crystal & space group & system & theory & Sommerfeld coefficient γ [mJ/(mol K²)] \\
\hline
MgPd₂O₃ & C2/m, No. 12 & constrained to the MgNi₂O₃ lattice & PBEsol+DMFT & 14.094 \\
Ni₅Al₂In & Cmmm, No. 65 & - & PBEsol+DMFT & 13.640 \\
PdPtCu₂O₄ & P2/m, No. 10 & under uniaxial strain of -2% in the [001] direction & PBEsol+DMFT & 34.744 \\
Sc₄TiAs₅ & - & (100)-cut slab, approximately 8 Å thick, {310} in cubic notation & PBEsol+DMFT & 9.38 \\
Pt₅NiAu₄ & P4/mmm, No. 123 & - & PBEsol+DMFT & 40.32 \\
LiAgRuH₆ & P6̄m2, No. 187 & - & PBEsol+DMFT & 8.316 \\
Ti₂LiSn & Cmmm, No. 65 & - & PBEsol+DMFT & 14.508 \\
Zr₃Ru₂Cu & P4/mmm, No. 123 & - & PBEsol+DMFT & 8.904 \\